First-principles data

GGA-PBEsol gives cubic ScNb<sub>31</sub>N<sub>32</sub> in Pm-3m a unit-cell volume (64 atoms) of 672.6 Å³ and a volume per atom of 10.51 Å³.